First-principles data

Crystal, Symmetry, Functional, Result
Ba1 Ge4 In2 Ir4, #121, DFT-r2SCAN, dNN(Ir–Ge) 2.40 Å; dNN(Ir–In) 2.81 Å; dNN(Ba–Ge) 3.27 Å
Ge1 Pd8 Ti2, #71, DFT-r2SCAN, dNN(Pd–Ge) 2.38 Å; dNN(Ti–Pd) 2.68 Å; minimum Pd–Pd interatomic distance 2.69 Å
Nb3SI6Br, P3m1, r2SCAN+rVV10, dNN(Nb–S) 2.40 Å; dNN(Nb–I) 2.74 Å; dNN(Nb–Br) 2.93 Å
Al1 Cu2 Sr1, #194, DFT-r2SCAN, dNN(Cu–Al) 2.48 Å; dNN(Sr–Cu) 3.02 Å
LaAu5S4, P-1, DFT-r2SCAN, dNN(Au–S) 2.31 Å; dNN(La–S) 2.91 Å
Rb3V(PO4)2, P-3m1, r2SCAN+U, dNN(P–O) 1.52 Å; dNN(V–O) 2.03 Å; dNN(Rb–O) 2.76 Å
Ga2 V6 Zn1, #2, DFT-r2SCAN, minimum V–V interatomic distance 2.53 Å; dNN(V–Ga) 2.57 Å; minimum Zn–Zn interatomic distance 2.59 Å
La4 Rh7 Sb6, #229, DFT-r2SCAN, dNN(Rh–Sb) 2.75 Å; dNN(La–Rh) 3.18 Å
Al5 Ni2 Ta1, #139, DFT-r2SCAN, dNN(Ni–Al) 2.40 Å; dNN(Ta–Al) 2.79 Å
Sc8Rh, I4/mmm, DFT-r2SCAN, dNN(Sc–Rh) 2.84 Å; minimum Sc–Sc interatomic distance 3.06 Å
B3 Nb10 Si3, #42, DFT-r2SCAN, minimum B–B interatomic distance 2.03 Å; dNN(Si–B) 2.18 Å; dNN(Nb–B) 2.43 Å; dNN(Nb–Si) 2.53 Å
Ag1 Cu2 P1 Se4, #121, DFT-r2SCAN, dNN(P–Se) 2.26 Å; dNN(Cu–Se) 2.40 Å; dNN(Ag–Se) 2.65 Å
Zr2Ru5B2Sb, P4/mbm, DFT-r2SCAN, dNN(Ru–B) 2.21 Å; dNN(Ru–Sb) 2.68 Å; dNN(Zr–B) 2.73 Å
Ca1 La1 O4 Sr2, #10, DFT-r2SCAN, dNN(Ca–O) 2.46 Å; dNN(La–O) 2.49 Å; dNN(Sr–O) 2.56 Å
Al2 Br8 Eu1, #13, r2SCAN+rVV10, dNN(Al–Br) 2.31 Å; dNN(Eu–Br) 3.13 Å
Br2 Cl2 Cs2 Pt1, #25, r2SCAN+rVV10, dNN(Pt–Cl) 2.33 Å; dNN(Pt–Br) 2.44 Å; dNN(Cs–Cl) 3.49 Å